Calculated properties

According to DD-RSH-CAM, a N interstitial in anatase titania (I4_1/amd) has a charge-state transition level (3+/5+) referenced to the VBM of 2.09 eV, a charge-state transition level (3+/5+) under the CBM of 2.56 eV and a charge-state transition level (2+/3+) referenced to the VBM of 2.71 eV.
At the r²SCAN level, the O 1s core level of grossite (CA2) (reference: IrO2, in space group 136) shows a binding energy below the valence band edge of 529.05 eV, a ΔBE of -0.95 eV, an initial-state contribution to the binding energy shift of -3.80 eV and a final-state contribution to the core-level shift of 2.85 eV.
According to r²SCAN with spin–orbit coupling, rhombohedral Li2ScGaCl6 (R3) has an Eg (r2SCAN+SOC) of 3.01 eV.
At the r²SCAN level, monoclinic RuOsSb4 (P2/m) shows a number of 5p electrons per antimony atom in filled states of 3.2 and an occupied Sb 5p band center relative to the valence band maximum of -3.28 eV.
At the r²SCAN level, NiInGe (F-43m) shows a Ni 3d partial density of states at the Fermi level per eV per Ni atom of 0.31, an In 5s partial density of states at the Fermi level per eV per In atom of 0.046, an In 5p partial density of states at the Fermi level per eV per In atom of 0.19, a Ge 4s partial density of states at the Fermi level per eV per Ge atom of 0.066 and a Ge 4p partial density of states at the Fermi level per eV per Ge atom of 0.36.
According to r²SCAN, rhombohedral Ca2Pt3Ge (R-3m) has a lightness (L*) of 83, a redness (a*) of 0.00, a CIELAB b* (+ yellow, − blue) of 4 and a chroma in the CIE L*a*b* colour space of 4.
According to r²SCAN, rhombohedral Ga7N6Sb (R3m) has an average DOS within approximately ±0.4 eV of the Fermi level of 0.082 states/eV per atom.
According to r²SCAN+rVV10, rhombohedral Rb3Ce3PaTe8 (R-3m) has an effective mass of electrons in the (001) plane of 26 m0.
At the r²SCAN level, Ni5Pt3Sn8 (C2/m) shows a crystal density of 10.35 g/cc, a ⟨dNN⟩ of 2.596 Å, a unit-cell edge length a of 13.95 Å, a unit-cell parameter b of 8.079 Å, a lattice parameter c of 5.207 Å and a β (conventional cell) of 90.18 deg.
At the r²SCAN level, Cd2Ni3Si (R-3m) (remark: without LO-TO splitting) shows a highest Γ-point phonon frequency of 389 cm⁻¹.
At the r²SCAN level, tetragonal Ti8Ni3Ag (P4/mmm) shows a mean Bader charge on titanium atoms of 0.71 e, a mean Bader charge on nickel atoms of -1.42 e and a mean Bader charge on silver atoms of -1.01 e.
At the r²SCAN+rVV10 level, the tetragonal Ba2ZrO4(001)/tetragonal ZrO2(001) interface shows a work of interfacial separation of 0.371 J m⁻², a minimum interfacial distance of 2.89 Å and an interface dipole potential step ΔV of -0.687 eV.